Compound	Symmetry	Theory	Computed onset energy in excess of the band gap E_g [eV]	Threshold energy for direct absorption of 10 per micrometer [eV]	Absorption coefficient at 589 nm from direct transitions [per μm]	Photovoltaic efficiency limit of a 0.5 μm film from direct optical transitions [%]
NaLiMnCl6	P312	r2SCAN+U shifted to the HSE06 gap	0.17	2.40	0.00	15.2